First-principles data

According to GAM, orthorhombic YbNi2AsP (Fmm2) has a unit-cell volume of 290.8 Å³, a number of atoms in the cell of 20 and a volume per atom of 14.54 Å³.
According to DFT-HSE06, CrAl4 (I4/m) has a unit-cell volume (Z = 2) of 143.2 Å³.